Within HSEsol, CeIn$_3$ in Pm$\bar{3}$m is found to have an E$_f$ of -0.63 eV/atom. In the lab, it shows a formation enthalpy of -47.88 kcal/mol (AuCu3 type, 298 K, DTA). HfRhP in F$\bar{4}$3m was studied in DFT-PBEsol, where its E$_f$ equals -1.02 eV/atom. Within r²SCAN with HSE06 band edges, Bi vacancy in Bi14O16(SeO4)5 in C2 (site 4c at 0.24 0 0.82) is found to have an E$_{ZPL}$ (electron capture, initial charge +1) of 2.11 eV, a reorganisation energy λ for electron capture by a centre of charge +1 of 1.32 eV, an average phonon energy for electron capture in charge state +1 of 79 meV and a classical nonradiative multiphonon (NMP) barrier for electron capture in charge state +1 of 0.12 eV. Within r²SCAN+rVV10, a-SiZrON (38 at.% Si, 2.9 at.% Zr, 14.2 at.% O and 45 at.% N) (remark: a learned potential made the glass) is found to have a density d of 3.15 g/cc. ZrTa3C4 in Pm-3m was studied in DFT-r2SCAN, where its plasma frequency ω$_p$ equals 7.18 eV, its rms electron group velocity at E$_F$ equals 8.99 ×10⁵ m/s and its ρλ equals 8.65 ×10⁻¹⁶ Ω m². Within DFT-r2SCAN, tantala in Cm is found to have an effective hole mass along a direction tilted 11° from the c axis of 1.9 m_e, an effective hole mass along a direction tilted 11° from the normal to the b–c plane of 4.3 m_e and an effective mass of holes in the b direction of 5.9 m_e. Within BEEF-vdW, LiKMoO4 in I-4 (remark: doubtful) is found to have a hole eff. mass (directional harmonic avg.) of 6.035 m_e. Within DFT-r2SCAN, TiW in C2/m is found to have an E$_f$ of 0.04 eV/atom.